Within DFT-r2SCAN, TiTa₃Ge₂C₂ (space group P3m1) is found to have a free-carrier plasma frequency of 4.57 eV, a Fermi velocity vF (rms) of 4.92 ×10⁵ m/s, a resistivity–mean free path product (ρλ) of 13.5 ×10⁻¹⁶ Ω m², an ωp,min of 3.63 eV, a maximum plasma energy ħω_p of 4.98 eV and a resistivity × MFP along the best axis of 11.2 ×10⁻¹⁶ Ω m². Within r²SCAN shifted to the HSE06 gap, Tm2Si2O7 (space group P-1) (remark: 4f levels left out) is found to have a photon energy at which the direct absorption coefficient reaches 1 μm⁻¹ of 7.09 eV, a calculated energy difference ΔE (absorption onset minus band gap) of 0.59 eV, a photon energy at which the direct absorption coefficient reaches 10 μm⁻¹ of 7.86 eV, an absorption coefficient at 589 nm from direct transitions of 0.00 per μm and an ideal solar cell efficiency for a 0.5 μm thick absorber with direct absorption only of 0.0 %. Li on the Zn site in ZnWO₃F₂ (space group Cmcm) was studied in r²SCAN with HSE06 band edges (remark: further charges may be stable), where its PL FWHM (300 K, electron capture, initial charge 0) equals 0.83 eV. Within r²SCAN+rVV10, BaAuScTe₂Se (space group Cmcm) is found to have an average Bader charge of Ba of 1.40 e, an average Bader charge of Au of -0.29 e, an average Bader charge of Sc of 1.74 e, an average Bader charge of Te of -0.94 e and an average Bader charge of Se of -0.97 e. CsCdPuTe3 (space group Cmcm) was studied in r²SCAN+rVV10, where its average Bader charge of Cs equals 0.79 e, its average Bader charge of Cd equals 0.47 e, its average Bader charge of Pu equals 1.60 e and its average Bader charge of Te equals -0.95 e. Within r²SCAN+rVV10, CsK₂Cu₃As₂ (space group R3̄m) is found to have a bulk modulus divided by modulus of rigidity of 1.83, a longitudinal sound velocity of 3.32 km s⁻¹, a vt of 1.87 km s⁻¹, an average elastic wave velocity vm of 2.08 km s⁻¹, a Debye temperature θD of 211 K and a minimum lattice contribution to the thermal conductivity of 0.46 W m⁻¹ K⁻¹. Na₂MoO₂F₄ (space group P2₁/c) was studied in DFT-r2SCAN, where its energy above hull (E_hull) equals 0.0 meV atom⁻¹, its energy of cohesion equals 4.63 eV atom⁻¹ and its calculated density equals 3.27 g/cm³. Within r²SCAN+rVV10 with HSE06 band edges, N on O's site in CdMoTeO6 (space group P-421m) (site 4e at 0.28 0.78 0.79) (remark: further charges may be stable) is found to have a PL FWHM (300 K, electron capture, initial charge 0) of 0.62 eV.